Computed values

We ran HSE06 on ZrGaCd<sub>2</sub> [I4/mmm] and found that its lowest zone-center optical phonon frequency (negative if imaginary) is 60.59 cm^-1.

When Pd<sub>3</sub>C [P6<sub>3</sub>22] is calculated with PBEsol, the elastic stiffness constant C<sub>33</sub> is 287.2 GPa, the elastic stiffness constant C<sub>44</sub> is 77.87 GPa, the isotropic Poisson ratio (VRH) is 0.363, the polycrystalline longitudinal sound velocity is 5.261 km/s, the polycrystalline transverse sound velocity is 2.442 km/s and the elastic Debye temperature θ<sub>D</sub> is 350.3 K.

When F incorporated on the O sublattice in MgCd<sub>7</sub>O<sub>8</sub> [P3m1] (growth environment in which the defect forms most readily, lattice site 1b (1/3, 2/3, 0.89)) is calculated with r2SCAN with HSE06 band edges (remark: further charges may be stable; Its formation energy is below zero at every Fermi level, so either the crystal takes up this defect in bulk, or a competing phase that would limit it isn't listed), the energy of formation for net charge +1 with the electron chemical potential at the VBM is -1.70 eV.

We ran rev-vdW-DF2 on Ge2SeTe [R3m] and found that its elastic stiffness constant C<sub>33</sub> is 35.71 GPa, its elastic stiffness constant C<sub>44</sub> is 9.93 GPa and its isotropic Poisson ratio (VRH) is 0.304.

When Fe2Ni8Ge [C2/m] is calculated with r2SCAN with spin–orbit coupling, the spin magnetization μ₀M is 1.00 T.

When LiZnTiVN<sub>4</sub> [Pc] (gap: HSE06, wavelength: 248, period: 100, width: 30, height: 135) is calculated with Meep, on r2SCAN with the gap of HSE06, the wire-grid polarizer extinction ratio at 248 nm is 48.6 dB and the transmission of the wire grid at 248 nm is 45 %.

We ran r2SCAN on Sc5Si3 [P63/mcm] and found that its one-dimensional r.m.s. amplitude of vibration of scandium atoms at 0 K is 0.046 angstrom and its one-dimensional r.m.s. amplitude of vibration of silicon atoms at 0 K is 0.052 angstrom.

We ran HSE06+D3 on a 2D sheet of In<sub>2</sub>S<sub>2</sub>Se [R-3m] (2-layer-thick film) (remark: doubtful: the cells may differ in a second way, such as a distortion that only some of them made, so their differences needn't come from the stated change) and found that its calculated energy gap is 1.73 eV.

We ran isotropic Eliashberg theory in r2SCAN on Sr<sub>2</sub>Pt<sub>4</sub>In<sub>3</sub> [Cmce] and found that its superconducting critical temperature T<sub>c</sub> from the isotropic Eliashberg equations is 0.2 K.

We ran r2SCAN on Li<sub>5</sub>IrO<sub>4</sub> [C2/m] and found that its a-axis length is 4.705 angstrom, its lattice constant b is 9.244 angstrom, its c is 4.709 angstrom, its density is 4.856 g/cm³, its average nearest-neighbor distance is 1.949 angstrom and its angle β between the conventional lattice vectors a and c is 103.7 deg.

When chromium arsenate [Cmmm] is calculated with r2SCAN+U shifted to the HSE06 gap, the n<sub>a</sub>(589 nm) is 2.17, the n<sub>b</sub>(589 nm) is 2.06 and the refractive index n<sub>c</sub> at 589 nm is 2.23.

We ran PBEsol on V3Mo3Ge2 [R32] and found that its lowest zone-center optical phonon frequency (negative if imaginary) is 151.7 cm^-1, its ρ<sub>ph</sub>(300 K) in the ab plane is 45.66 uOhm cm, its phonon-limited electrical resistivity ρ<sub>c</sub> at 300 K is 42.10 uOhm cm, its electron-phonon coupling constant λ is 0.373 and its mean free path of electrons at 300 K is 4.494 nm.